Simulation summary

We ran HSE06 on Mg5ZnO6 [P-6m2] (ε_biax = +1% in the (11-20) plane) and found that its computed E_g is 4.37 eV.

When Cs2RbCoH6 [Fm-3m] is calculated with HSE06, the computed E_g is 4.23 eV.

We ran HSE06 on Tl3MnSn2Se6 [C2/m] and found that its computed E_g is 0.00 eV.

When a random alloy of Ca3Ge0.476Pb0.524O [Pm-3m] is calculated with HSE06, the computed E_g is 0.44 eV.

We ran HSE06 on La3CmO7 [Cmcm] and found that its computed E_g is 1.16 eV.

We ran HSE06 on NaLiBaGeS4 [I-4] and found that its computed E_g is 3.54 eV.

When ordered Hg0.5Cd0.5I2 [P-4m2] is calculated with HSE06, the computed E_g is 2.48 eV.

When Rb2CaH4 [I4/mmm] is calculated with HSE06, the computed E_g is 4.42 eV.

When ordered Hg0.4Zn0.6S0.4Se0.6 [R3m] (with the lattice vectors of Cd2Zn3S2Se3) is calculated with HSE06, the computed E_g is 0.89 eV.

We ran r2SCAN on LaMgTl [P-62m] and found that its computed E_g is 0.00 eV.

We ran r2SCAN+SOC on MgYRh [P-62m] and found that its computed E_g is 0.00 eV.

When gamma-SeO2 [Pmc2_1] is calculated with HSE06+D3(BJ), the computed E_g is 5.08 eV.

When ZrTaMo2 [Imm2] is calculated with r2SCAN, the computed E_g is 0.00 eV.

When LiGaO2 [I41/amd] is calculated with B3PW91, the computed E_g is 5.44 eV. Experiment gives LiGaO2 (orthorhombic, Pna21) a band gap of 5.6 eV.

We ran HSE12 on ordered Ge0.2Si0.8C [P3m1] and found that its computed E_g is 2.82 eV.

We ran BEEF-vdW on a (110)-oriented PdZn8 surface [I4/mmm] (11.5 Å thick layer) and found that its computed E_g is 0.00 eV.